Ca3PbTe4 [Cmmm] by r2SCAN+SOC -> valence spin splitting 0.00 meV, valence spin splitting coefficient α 0.00 eV Å, conduction spin splitting 0.00 meV, conduction spin splitting coefficient α 0.00 eV Å
MgCu8In3 [R3m] by DFT (r2SCAN) -> plasma frequency 6.26 eV, rms Fermi velocity 8.10 ×10⁵ m/s, resistivity times mean free path 10.8 ×10⁻¹⁶ Ω m², lowest plasma frequency 6.24 eV, highest plasma frequency 6.29 eV, resistivity times mean free path along best axis 10.8 ×10⁻¹⁶ Ω m²
Sn2InN [R3m] by DFT (PBEsol) -> formation energy 0.20 eV per atom
C4H10N2O4 [Pccn], +1% equibiaxial strain in (010) by HISS (remark: doubtful) -> hole mass (harmonic mean over directions) 2.924 m_e
Rb2Cr2O7 [C2/c] by r2SCAN shifted to the HSE06 gap -> refractive index at long wavelengths 1.87, electronic permittivity 3.51, refractive index at 589 nm 1.94, birefringence at long wavelengths 0.081, birefringence at 589 nm 0.088, Abbe number 19; vs observed: Rb2Cr2O7 (phase not stated): refractive index 1.824 (at 589 nm, greatest principal value)
BaY2Rh9 [R-3m] by DFT (r2SCAN) -> absorption of a small sphere in water (400 to 700 nm) 13 μm²/μm³, absorption of a small sphere in water (700 to 1350 nm) 3.3 μm²/μm³
Cu3SnS4 [P-43m] by DFT (r2SCAN) -> interband ε2 (0.5 eV) 19, interband ε2 (0.75 eV) 4.1, interband ε2 (1 eV) 1.9, interband ε2 (1.25 eV) 1.1, interband ε2 (1.5 eV) 1.2, interband ε2 (2 eV) 2.5
Mo2P3 [P-6m2] by DFT (r2SCAN) -> interband ε2 (3 eV) 14, interband ε2 (5 eV) 18
Ga3Al2P2Sb3 [I-4m2] by MACE-MPA-0 (machine-learned potential) -> elastic constant C44 43.50 GPa, Poisson's ratio (Hill average) 0.283, Vickers hardness (empirical estimate) 4.677 GPa, longitudinal speed of sound in a polycrystal 4.801 km/s, transverse speed of sound in a polycrystal 2.639 km/s, elastic Debye temperature 296.5 K
FrPtP [P21/c] by r2SCAN+rVV10 -> formation energy -0.67 eV per atom
InAs–InAs0.4375P0.5625 heterointerface, (110) orientation, at the in-plane lattice constant of InAs0.4375P0.5625 by HSE06+SOC -> electron barrier from the first layer into the second 0.192 eV, hole barrier from the first layer into the second 0.319 eV, calculated first layer's gap 0.364 eV, calculated second layer's gap 0.875 eV
Hg3ZrSe2Cl6 [P21/c] by r2SCAN+rVV10 and r2SCAN -> electron Frohlich coupling 3.75, electron polaron binding 78 meV, electron polaron mass 2.4 m_e, hole Frohlich coupling 5.03, hole polaron binding 106 meV, mean longitudinal polar phonon 20 meV